Simulation summary

## monoclinic ZnSn in C2/m
SevenNet-l3i5 (machine-learned potential) results
volume of the unit cell: 90.89 Å³
number of formula units Z: 2

## K2LiP in R3m
WC results
conventional cell volume (hexagonal axes, 12 atoms): 377.8 Å³

## orthorhombic HHgOF in Pmn2$_1$
DFT-r2SCAN results
unit cell volume: 100.1 Å³
number of atoms in the cell: 8
volume per atom: 12.51 Å³

## cubic Nb$_3$Co in Pm-3n
DFT (LDA) results
unit-cell volume: 124.1 Å³
number of formula units Z: 2